Computed values

At the r2SCAN level, CaAgZnGe2 [I-4m2] shows an energy above the ground-state hull of 7 meV/atom, an energy of cohesion of 3.20 eV/atom, a DOS at EF of 0.19 per eV per atom, a band-structure Sommerfeld coefficient γ_band of 2.25 mJ/(mol K²) and a D_calc of 6.03 g/cm³.